First-principles data

Within r²SCAN, K2Zn3S4 (space group No. 115) is found to have a conventional cell volume of 196.7 Å³ and a number of formula units Z of 1. Within PBE, Pb2CGe (space group No. 186) is found to have a volume of the conventional unit cell of 207.6 Å³ and a number of formula units Z of 2. Within PBEsol, Li3Al (space group No. 225) is found to have a conventional cell volume (16 atoms) of 264.7 Å³. Within r2SCAN+rVV10, HfZr2Se6 (space group No. 164) is found to have a unit cell volume (9 atoms) of 229.3 Å³. MgHg2Zn2Se5 (space group No. 119) was studied in vdW-DF-cx, where its cell volume V equals 519.4 Å³ and its number of atoms in the cell equals 20. Within r2SCAN+rVV10, BaNi2Si2 (space group No. 139) is found to have a unit cell volume of 191.7 Å³ and a number of formula units Z of 2. niccolite (NiAs) was studied in r²SCAN, where its volume of the conventional unit cell equals 56.36 Å³ and its number of atoms in the cell equals 4. BaAg2ZnPb (space group No. 44) was studied in PET-MAD-S 1.6 (machine-learned potential), where its cell volume (10 atoms) equals 259.5 Å³.